Computed values

Q: What does r2SCAN give for Pd₅Te [C2/m]?
A: The density of states at the Fermi energy including spin-orbit interaction is 0.68 per eV per atom.

Q: What does r2SCAN give for LaPaN2Te [I4mm] (at 300 K)?
A: The median group velocity v_g of the heat carriers in the direction of maximum thermal conductivity is 1.8 km/s and the median lifetime of the phonons responsible for heat conduction along the easiest heat-flow direction is 8.4 ps.

Task: estimate the LDA+U result for Mg2CdZnTe4 [P-4m2].
Answer: frequency of the lowest Γ-point optical mode (negative values denote imaginary frequencies) 32.43 cm-1, direction-averaged optical dielectric constant 7.109, polarization-averaged long-wavelength refractive index 2.666 and birefringence n_∥ − n_⊥ relative to the optic axis -0.025

Q: What does HSE06 give for Bi₂SbAsS₆Se₂ [P1] (on the lattice of In2SbAsS6Se2)?
A: The calculated band-gap energy is 2.4 eV.

Q: What does strained cells' stresses (r2SCAN) give for Y₂O₂(O₂) [C2/m]?
A: The AMSET input longitudinal modulus is 214 GPa.

Task: estimate the r2SCAN result for NdCu4P2 [Pnnm].
Answer: interband ε_2 at 3 eV 14 and interband ε_2 at 5 eV 7.9

Task: estimate the r2SCAN result for Fe₆Ge₅ [C2/m].
Answer: net magnetization 1.1 Bohr magnetons per atom

Q: What does r2SCAN+rVV10 give for Ge2SeS [Pmc21]?
A: The modulus of rigidity (G) is 22 GPa and the Young modulus is 53 GPa.

Q: What does r2SCAN give for SrMoSiO₆ [P1̄]?
A: The E_form is -2.8 eV per atom.

Q: What does r2SCAN give for CdSnGeAsP [P1]?
A: The density of states at the Fermi energy including spin-orbit interaction is 0.04 per eV per atom.

Q: What does optB86b-vdW give for Hf₃SnO₈ [I4̄2m] (remark: doubtful: the cell and its end members may not have kept one structure)?
A: The alloy formation enthalpy from the P42/nmc parent compounds HfO₂ and SnO₂ is -8.330 meV atom⁻¹.

Task: estimate the r2SCAN result for Cu₂ZnSiTeS₃ [Cm] (remark: signs depend on the cell's orientation).
Answer: piezoelectric tensor component e11 -0.03 C/m², piezoelectric tensor component e12 -0.02 C/m², piezoelectric tensor component e13 -0.07 C/m², piezoelectric tensor component e15 0.07 C/m², piezoelectric tensor component e24 -0.04 C/m² and piezoelectric tensor component e26 -0.01 C/m²

Q: What does RPBE give for the (001) surface of Cu33Ag7 [P1] (remark: relaxed again to a volume 8% larger than its try's)?
A: The RPBE adsorption energy of H is -0.10 eV, the E_ads of OH (RPBE) is -0.15 eV and the ΔE_H* − ΔE_OH* from RPBE is 0.05 eV.

Task: estimate the r2SCAN result for Sr6Os2ON6 [R-3].
Answer: Os-projected spin moment magnitude from a calculation with spin-orbit coupling 0.43 Bohr magnetons

Q: What does r2SCAN give for MgZn2(AsO4)2 [P21/c]?
A: The abs(C_Q) for Zn is 11.4 MHz, the highest Zn NQR frequency is 3.22 MHz, the V_zz at the As nucleus is -3.00 ×10²¹ V/m², the η of the EFG at As is 0.68, the abs(C_Q) for As is 22.6 MHz and the highest As NQR frequency is 12.1 MHz.

Task: estimate the r2SCAN result for Na₄UHf₃S₈ [R3̄m].
Answer: calculated band gap with SOC 0.00 eV

Task: estimate the r2SCAN+DMFT at 600 K result for rubidium tetratitanate (Rb₂Ti₄O₉) [C2/m].
Answer: magnetic-ion PDOS normalized to the total DOS at the poorer DMFT gap edge (0 when the gap is absent or determined by a wide band) 0.00 %

Q: What does PBEsol give for MgCd₂Zn₂Te₅ [R3m]?
A: The frequency of the lowest Γ-point optical mode (negative values denote imaginary frequencies) is 22.17 cm-1.

Task: estimate the r2SCAN+U+rVV10 result for K₃AgMn₂Br₉ [P3̄m1].
Answer: E_form -1.3 eV per atom

Q: What does r2SCAN+rVV10 give for a neutral S vacancy in WMo3S8 [P-6m2] (site 2h at 1/3 2/3 0.44, S-rich)?
A: The E_f (unrelaxed) is 3.26 eV and the variation of the total magnetic moment is 0.0 Bohr magnetons.

Q: What does r2SCAN give for Ru6ZnSi [P4/mmm]?
A: The frequency of the lowest Γ-point optical mode (negative values denote imaginary frequencies) is 83.11 cm-1.

Q: What does r2SCAN shifted to the HSE06 gap give for Cu₃VTe₃S [R3m]?
A: The refractive index extrapolated to infinite wavelength is 3.18, the clamped-ion dielectric permittivity ε(∞) is 10.1, the refractive index at a wavelength of 589 nm is 4.17, the long-wavelength birefringence is 0.168, the birefringence (λ = 589 nm) is 0.140 and the photon energy at which the direct absorption coefficient reaches 1 μm⁻¹ is 1.69 eV.

Task: estimate the HSE06+SOC result for holes in AgBiMo4O14 [I4] (remark: The holes are so heavy that they may hop rather than move in bands, which the calculation assumes).
Answer: thermopower S with 1e+18 carriers/cm³ at 900 K 788 μV K⁻¹, thermopower S with 1e+19 carriers/cm³ at 900 K 590 μV K⁻¹, thermopower S with 1e+20 carriers/cm³ at 900 K 391 μV K⁻¹ and thermopower S with 1e+21 carriers/cm³ at 900 K 190 μV K⁻¹

Q: What does r2SCAN+rVV10 give for K₂LiAlBi₂ [Ibam]?
A: The E_form is -0.5 eV per atom.